DFT results

Crystal	Symmetry	Case	Functional	Remark	Result
Ag₂GeSiTe₄	#42	electrons in the conduction band	r²SCAN+SOC	The undoped crystal's own electrons and holes change the coefficient by 10 μV/K or more up to 10¹⁸ per cm³ at 300 K, up to 10¹⁹ at 600 K and up to 10¹⁹ at 900 K, and the second set's often at heavier doping and lower temperature too. Those values hang on the gap, and on giving electrons and holes the same relaxation time. r2SCAN usually makes a gap too narrow. HSE06 gives these bands a gap of 0.41 eV	Seebeck coefficient S at T = 600 K and doping concentration 1e+18 cm⁻³ -40 uV/K; Seebeck coefficient S at T = 600 K and doping concentration 1e+19 cm⁻³ -138 uV/K; Seebeck coefficient S at T = 600 K and doping concentration 1e+20 cm⁻³ -108 uV/K
strontium pyroniobate (Sr₂Nb₂O₇)	#12	valence-band holes	r²SCAN+SOC	-	Seebeck coefficient S at T = 600 K and doping concentration 1e+18 cm⁻³ 753 uV/K; Seebeck coefficient S at T = 600 K and doping concentration 1e+19 cm⁻³ 555 uV/K; Seebeck coefficient S at T = 600 K and doping concentration 1e+20 cm⁻³ 360 uV/K; Seebeck coefficient S at T = 600 K and doping concentration 1e+21 cm⁻³ 185 uV/K
WO3	P-421m	holes	HSE06+SOC	-	Seebeck coefficient S at T = 600 K and doping concentration 1e+18 cm⁻³ 734 uV/K; Seebeck coefficient S at T = 600 K and doping concentration 1e+19 cm⁻³ 536 uV/K; Seebeck coefficient S at T = 600 K and doping concentration 1e+20 cm⁻³ 339 uV/K; Seebeck coefficient S at T = 600 K and doping concentration 1e+21 cm⁻³ 155 uV/K
Ba₃SrSb₂O₉	#2	valence-band holes	r²SCAN+SOC	The holes are so heavy that they may hop rather than move in bands, which the calculation assumes	Seebeck coefficient S at T = 600 K and doping concentration 1e+18 cm⁻³ 788 uV/K; Seebeck coefficient S at T = 600 K and doping concentration 1e+19 cm⁻³ 589 uV/K; Seebeck coefficient S at T = 600 K and doping concentration 1e+20 cm⁻³ 391 uV/K; Seebeck coefficient S at T = 600 K and doping concentration 1e+21 cm⁻³ 193 uV/K
CsCa(CO₃)F	#189	electrons in the conduction band	r²SCAN+SOC	-	Seebeck coefficient S at T = 600 K and doping concentration 1e+18 cm⁻³ -510 uV/K; Seebeck coefficient S at T = 600 K and doping concentration 1e+19 cm⁻³ -314 uV/K; Seebeck coefficient S at T = 600 K and doping concentration 1e+20 cm⁻³ -135 uV/K; Seebeck coefficient S at T = 600 K and doping concentration 1e+21 cm⁻³ -29 uV/K
BaCuP	P63/mmc	electrons	HSE06+SOC	-	Seebeck coefficient S at T = 600 K and doping concentration 1e+18 cm⁻³ 11 uV/K; Seebeck coefficient S at T = 600 K and doping concentration 1e+19 cm⁻³ -12 uV/K; Seebeck coefficient S at T = 600 K and doping concentration 1e+20 cm⁻³ -121 uV/K; Seebeck coefficient S at T = 600 K and doping concentration 1e+21 cm⁻³ -56 uV/K
Ba3CdTa2O9	P-3m1	holes	r²SCAN+SOC	-	Seebeck coefficient S at T = 600 K and doping concentration 1e+18 cm⁻³ 822 uV/K; Seebeck coefficient S at T = 600 K and doping concentration 1e+19 cm⁻³ 624 uV/K; Seebeck coefficient S at T = 600 K and doping concentration 1e+20 cm⁻³ 426 uV/K; Seebeck coefficient S at T = 600 K and doping concentration 1e+21 cm⁻³ 235 uV/K
MgBeSn2P4	I-4	holes	HSE06+SOC	-	Seebeck coefficient S at T = 600 K and doping concentration 1e+18 cm⁻³ 623 uV/K; Seebeck coefficient S at T = 600 K and doping concentration 1e+19 cm⁻³ 426 uV/K; Seebeck coefficient S at T = 600 K and doping concentration 1e+20 cm⁻³ 240 uV/K; Seebeck coefficient S at T = 600 K and doping concentration 1e+21 cm⁻³ 94 uV/K